BaFeS<sub>2</sub> in C2/c was studied in r2SCAN+rVV10, where its total spin moment equals 0.00 μB/formula unit.
La<sub>5</sub>Ir<sub>2</sub>Sn in I4/mcm was studied in DFT-r2SCAN, where its total spin moment per formula unit equals 0.41 μB.
Within DFT-PBEsol, La<sub>2</sub>MnHfO<sub>6</sub> in P4/mmm (remark: another spin order may be lower) is found to have a total spin moment per formula unit of 2.56 μB.
Within r2SCAN+D4, CuIrTe<sub>2</sub> in P-3m1 is found to have a net magnetic moment of 0.00 μB per formula unit.
Ca<sub>6</sub>MnN<sub>5</sub> in P6<sub>3</sub>/mcm was studied in DFT-r2SCAN, where its magnetic moment equals 0.00 μB/formula unit.
Within DFT-r2SCAN, Ta3VSe6 in P6322 is found to have a total magnetic moment per formula unit of 0.00 μB.
Within r2SCAN+rVV10, AgNi<sub>2</sub>GaF<sub>8</sub> in Cmmm (remark: other calculations of this phase find no net moment) is found to have a total magnetic moment of 4.00 μB per formula unit.
AcOBr in P4/nmm was studied in optB86b-vdW, where its total magnetic moment equals 0.00 μB/formula unit.
Y<sub>2</sub>GaSn in Amm2 was studied in r2SCAN+rVV10, where its magnetic moment equals 0.00 μB/formula unit.
Within r2SCAN+rVV10, Cr2GeTe3 in P21/m (remark: the magnetic order is undecided) is found to have a net moment per formula unit of 6.33 μB.
TiO(CO3) in P212121 was studied in DFT-r2SCAN, where its net moment per formula unit equals 0.00 μB.
CaPd<sub>4</sub>Au<sub>8</sub> in I4/mmm was studied in DFT-r2SCAN, where its magnetic moment per formula unit equals 0.00 μB.
Cs2NaVClF5 in I4mm was studied in optB88-vdW (remark: another spin order may be lower), where its net moment per formula unit equals 2.0 μB.
Within DFT-r2SCAN, Ca<sub>2</sub>MnN<sub>3</sub> in Cmce is found to have a net magnetic moment of 0.00 μB per formula unit.
Mn<sub>2</sub>Co<sub>2</sub>N in Cmmm was studied in PW91 (remark: another spin order may be lower), where its total magnetic moment per formula unit equals 7.00 μB.
CdFe<sub>2</sub>B<sub>2</sub>O<sub>7</sub> in R-3c was studied in DFT-r2SCAN, where its net moment equals 0.00 μB/formula unit.
Within DFT-HSE06, Sr<sub>4</sub>PbO<sub>6</sub> in R-3c is found to have a M<sub>tot</sub> per f.u. of 0.00 Bohr magnetons.
CoPd<sub>2</sub>Te<sub>2</sub> in R-3m was studied in DFT-r2SCAN, where its net moment equals 0.00 μB/formula unit.
EuCo<sub>12</sub>C<sub>6</sub> in R-3m was studied in PBE+U (remark: another spin order may be lower), where its magnetic moment equals 2.53 μB per formula unit.
Within DFT-PBEsol, UPSe in P4/nmm is found to have a net moment per formula unit of 2.07 μB.
Within DFT-HSE06, Fe<sub>6</sub>Ge<sub>2</sub>P in P-62m is found to have a net moment per formula unit of 14.83 μB.
Li<sub>2</sub>Mg(CO<sub>3</sub>)<sub>2</sub> in R-3 was studied in DFT-r2SCAN, where its magnetic moment per formula unit equals 0.00 μB.
Within DFT-HSE06, NbFeAs in P-62m (remark: not the ground state; doubtful: it relaxed to a cell whose proportions differ from the given one's by over 8%) is found to have a total magnetic moment of 2.63 μB per formula unit.
Ca2AuO2Br in R-3m was studied in DFT-HSE06, where its net magnetic moment equals 0.00 μB per formula unit.